First-principles data

LDA predicts that HfN on nitride planes Al·Al·Al·Al·Al·Al·Al·Al·Al·Al on GaN at −2% strain, In in channel plane 2 (remark: planes in order from the GaN) has a smallest buckling of any nitride plane of 0.57 Å, a 2D electron gas depth of 3.40 Å and an energy difference between subbands of 1.10 eV.